Computed values

According to r²SCAN, magnesium gallium sulfide (MgGa2S4) (space group Fd-3m, #227) has an electronic permittivity by r2SCAN of 6.12. At the r²SCAN level, TiGe2O6 (space group P42/mnm, #136) shows an electronic permittivity by r2SCAN of 4.94. According to r²SCAN, CdAsP (space group I212121, #24) has an electronic permittivity by r2SCAN of 11.00. At the r²SCAN level, NaLiTlMgSbSe4 (space group R3m, #160) shows an electronic permittivity by r2SCAN of 8.76.